* Ag₂SiF₆ in C2/m, #12: r²SCAN modulus of elasticity in shear 5.8 GPa, modulus of elasticity in tension 16.2 GPa, Poisson's coefficient ν 0.40, theoretical density 5.09 g cm⁻³, bulk modulus of elasticity 24.1 GPa, AU 2.0
* Li₆Nb₂O₇ in P1̄, #2: r²SCAN enthalpy of formation -2.44 eV atom⁻¹
* pyrope (Mg₃Al₂Si₃O₁₂): r²SCAN convex hull distance ΔE_hull 17 meV per atom, crystal binding energy relative to isolated atoms 6.13 eV atom⁻¹, theoretical density 3.57 g cm⁻³ [measured: density 3.58 g/cm³ (garnet (pyrope), pure synthetic)]
* BaFe₂(P₂O₇)F₂ in Pmmn, #59: r²SCAN+U bulk modulus B0 85 GPa
* BaNbSbO₆ in Cm, #8: MACE-MPA-0+D3(BJ) (machine-learned potential) polycrystalline transverse sound velocity 2.751 km/s, Debye temperature from elastic wave velocities 360.6 K
* film of orthorhombic Zr₃AlN (001) on tetragonal SrHBr (001): r²SCAN+rVV10 with HSE06 band edges (remark: this method failed a lab check: a barrier's change between two metals on one substrate) n-type SBH 0.69 eV, p-type SBH 4.09 eV
* InSiS₃ in P3̄1m, #162, holes: HSE06 + spin-orbit coupling maximum power factor per unit relaxation time (PF/τ) at 300 K 15 ×10¹⁰ W/(m K² s), maximum power factor per unit relaxation time (PF/τ) at 600 K 31 ×10¹⁰ W/(m K² s), maximum power factor per unit relaxation time (PF/τ) at 900 K 42 ×10¹⁰ W/(m K² s)
* CaAg₅Al₂ in Immm, #71: r²SCAN atomic volume 19.6 Å³ per atom